When Sr3Pb2SnSe6 (C2/m) is calculated with r2SCAN+rVV10, the energy above the ground-state hull is 42 meV/atom, the cohesive energy Ec is 4.10 eV per atom, the density is 5.94 g/cm³ and the ΔEf with SOC is -1.416 eV per atom.
We ran r2SCAN meta-GGA on Sr2Bi4Ti5O18 (P1) and found that its n(Bi 6s) per atom summed over filled states is 1.8, its bismuth 6s band centre (filled states only, valence band top at zero) is -8.11 eV, its n(Bi 6p) per atom summed over filled states is 1.3, its bismuth 6p band centre (filled states only, valence band top at zero) is -3.58 eV, its n(Ti 3d) per atom summed over filled states is 2.0 and its titanium 3d band centre (filled states only, valence band top at zero) is -3.19 eV.
We ran r2SCAN+rVV10 shifted to the HSE06 gap on Rb2Au2PaTe4 (C2/m) and found that its calculated excess of the optical onset over the energy gap is 0.26 eV, its direct absorption edge (α = 10 μm⁻¹) is 2.53 eV, its optical absorption coefficient for vertical transitions at a wavelength of 589 nm is 3.3 per μm and its ideal PCE at 0.5 μm absorber thickness (direct transitions only) is 23.6 %.
We ran Boltzmann equation in r2SCAN on wurtz-stannite Ag2CdSiS4 and found that its ratio of coherence conductivity κc to total lattice thermal conductivity κL at room temperature (BTE with the r2SCAN functional) is 18.88 %, its ratio of largest to smallest principal lattice thermal conductivity at room temperature from the phonon Boltzmann equation at the r²SCAN level is 1.37, its lowest directional κL at room temperature (r2SCAN, phonon BTE) is 0.62 W m⁻¹ K⁻¹, its ⟨Γ/ω⟩ (phonon BTE, r2SCAN, 300 K) is 4.85 %, its average κL at room temperature (BTE, r2SCAN) is 0.76 W m⁻¹ K⁻¹ and its direction-averaged κL (r2SCAN, 300 K, 20 nm grains) is 0.406 W m⁻¹ K⁻¹.